First-principles data

CuPt-ordered In2AsP, vacancy on the indium sublattice, site 3a at 0 0 0 | HSE06 (remark: further charges may be stable) | trap level Et − Ev (1+/0): 0.83 eV | trap depth Ec − Et (1+/0): 0.00 eV
gadolinium aluminate (R-3c, No. 167), at 600 K | r2SCAN | κph ∥ a: 3.2 W/(m K) | b-axis lattice thermal conductivity: 3.2 W/(m K) | lattice thermal conductivity along the c axis: 4.1 W/(m K)
KYMgBr6 (P-31c) | r2SCAN+rVV10 | Vzz at the Mg nucleus: -0.114 ×10²¹ V/m² | magnesium electric field gradient (EFG) asymmetry parameter: 0.00 | absolute value of eQV_zz/h at the magnesium nucleus: 0.547 MHz | highest Mg NQR frequency: 0.164 MHz | Vzz at the Br nucleus: -10.2 ×10²¹ V/m² | bromine electric field gradient (EFG) asymmetry parameter: 0.28
LaAu3Al2 intermetallic (Cmcm, No. 63) | r2SCAN | PDOS(EF) of lanthanum 5d orbitals per eV per atom of La: 0.85 | PDOS(EF) of lanthanum 4f orbitals per eV per atom of La: 0.12 | PDOS(EF) of gold 5d orbitals per eV per atom of Au: 0.077 | PDOS(EF) of aluminum 3p orbitals per eV per atom of Al: 0.39